Simulation summary

Task: estimate the r2SCAN result for monoclinic La<sub>6</sub>Ir<sub>3</sub>Te (P2<sub>1</sub>/m, No. 11).
Answer: formation energy relative to the convex hull 0.0 meV per atom, cohesive energy 5.69 eV/atom, D(E<sub>F</sub>) 0.64 per eV per atom, bare Sommerfeld coefficient 15.2 mJ/(mol K²), theoretical density 8.28 g/cm3 and SOC-corrected formation energy -0.946 eV/atom

Q: What does r2SCAN give for Ti2TaPd (P4/mmm)?
A: The formation energy relative to the convex hull is 25 meV per atom, the cohesive energy is 5.67 eV/atom, the D(E<sub>F</sub>) is 0.81 per eV per atom, the bare Sommerfeld coefficient is 7.68 mJ/(mol K²), the theoretical density is 9.70 g/cm3 and the SOC-corrected formation energy is -0.320 eV/atom.

Task: estimate the r2SCAN result for orthorhombic Sc<sub>3</sub>GaN (Cmcm, No. 63).
Answer: formation energy relative to the convex hull 87 meV per atom, cohesive energy 5.14 eV/atom, D(E<sub>F</sub>) 0.42 per eV per atom, bare Sommerfeld coefficient 5.00 mJ/(mol K²) and theoretical density 4.29 g/cm3

Q: What does r2SCAN give for hexagonal NbRuAs (P-62m, No. 189)?
A: The formation energy relative to the convex hull is 115 meV per atom, the cohesive energy is 5.69 eV/atom, the D(E<sub>F</sub>) is 0.75 per eV per atom, the bare Sommerfeld coefficient is 5.28 mJ/(mol K²) and the theoretical density is 9.68 g/cm3.